DFT results

| formula | space group | theory | remark | result |
|---|---|---|---|---|
| CdHg3Te4 | I-42m | PBEsol | - | unit cell volume 550.5 Å³; number of formula units Z 2 |
| Pd2In3 | P6_3/mmc | HSE06 | - | unit cell volume 213.7 Å³; number of formula units Z 2; volume per atom 21.37 Å³ |
| Au2SnMoS6 | P1 | r2SCAN+rVV10 | - | unit cell volume (80 atoms) 1839 Å³ |
| Zn2MgCdS3Se | Pm | PET-OMat-S (machine-learned potential) | - | unit cell volume 185.3 Å³; number of formula units Z 1 |
| Pr3Ni3Bi4 | I-43d | r2SCAN | - | unit cell volume 965.6 Å³; number of formula units Z 4 |
| SnGe2 | Pmma | r2SCAN | - | unit cell volume (12 atoms) 321.5 Å³ |
| Ta2Pt | I4/mcm | mBEEF | - | unit cell volume (12 atoms) 203.5 Å³ |
| Mg4AgAu3 | Im-3m | r2SCAN | - | unit cell volume (Z = 2) 279.8 Å³; volume per atom 17.49 Å³ |
| LaYMg4Cd2 | P4/mmm | HSE06 | - | unit cell volume (Z = 1) 194.1 Å³ |
| ordered MnSe0.5Te0.5 | P3m1 | PET-OMat-S (machine-learned potential) | not the ground state | unit cell volume 115.8 Å³; number of atoms in the cell 4 |
| ordered Al1.5Ga0.5O3 | R3 | PBE | - | unit cell volume (hexagonal axes) 272.3 Å³; number of atoms in the cell 30 |
| wurtzite mercury sulfide | - | BLYP | - | unit cell volume 116.2 Å³; number of formula units Z 2; volume per atom 29.06 Å³ |
| SnGeO3 | R-3 | vdW-DF-cx | - | unit cell volume (hexagonal axes, Z = 6) 443.4 Å³ |
| PtCrO2 | C2/m | PBEsol | - | unit cell volume (Z = 2) 85.82 Å³ |
| TaSbO4F2 | I-42m | SevenNet-0 (machine-learned potential) | - | unit cell volume 483.6 Å³; number of atoms in the cell 32; volume per atom 15.11 Å³ |
| Ta4AsS | P4mm | r2SCAN | - | unit cell volume 105.2 Å³; number of atoms in the cell 6 |